{"formula": "GaSb(110) on top of InGaSb2(100) [zincblende (110)]", "xc": "hybrid DFT (HSE06)", "remark": "not checked against measurements", "valence offset (film less substrate) [eV]": -0.12, "conduction offset (film less substrate) [eV]": 0.42}
{"formula": "Si3Ge(112) [diamond structure (110)] on top of Si(110)", "xc": "r2SCAN+rVV10 with HSE06 band edges", "valence offset (film less substrate) [eV]": 0.282, "conduction offset (film less substrate) [eV]": -0.00888, "experiment": "the interface of Si with Si0.75Ge0.25: valence band offset 180 meV (Si0.75Ge0.25's edge is the higher, film, strained, on unstrained Si (y = 0), error 60 meV, in situ x-ray photoemission), conduction band offset 20 meV (Si0.75Ge0.25's edge is the higher, film, SiGe compressively strained on unstrained Si, type II, heavily doped, uncertainty at least 60 meV, X-ray photoelectron spectroscopy)"}